DFT results

crystal  space group  theory  result
paramontroseite VO2  -  r2SCAN  crystal elongation from the Wulff construction 1.11; flatness of the Wulff construction 1.05; Wulff area fraction of the main facet family 45 %; Wulff-averaged surface energy 0.545 J/m²; formation energy of a 5 nm nanoparticle -2.522 eV/atom; sphericity (Wulff construction) 0.91
La6Ir3Ag  P21/m  r2SCAN+rVV10  crystal elongation from the Wulff construction 1.21; flatness of the Wulff construction 1.236; Wulff area fraction of the main facet family 26 %; Wulff-averaged surface energy 0.87 J/m²; formation energy of a 5 nm nanoparticle -0.384 eV/atom; sphericity (Wulff construction) 0.90
Zr3NbC4  R-3m, rhombohedral  r2SCAN  crystal elongation from the Wulff construction 1; flatness of the Wulff construction 1; Wulff-averaged surface energy 1.58 J/m²; formation energy of a 5 nm nanoparticle -0.737 eV/atom; sphericity (Wulff construction) 0.81